## SrIn2S4 (Fddd), substitutional Ni impurity at the In site, Wyck. 32h, x/a = 0.09, y/b = 0, z/c = 0.95
r2SCAN+rVV10 with HSE06 band edges results
remark: further charges may be stable
(+1/0) donor level above the valence band: 0.40 eV
(+1/0) donor level below the conduction band: 2.82 eV
(0/-1) acceptor level above the valence band: 1.38 eV
(0/-1) acceptor level below the conduction band: 1.84 eV

## KNaNbOF5 (P4/nmm)
HSE results
high-frequency relative permittivity: 1.99
RI: 1.41
refractive index anisotropy (Δn): 0.055
reflectance R (hν < E_g): 0.029
α_e: 8.83 Å³ per formula unit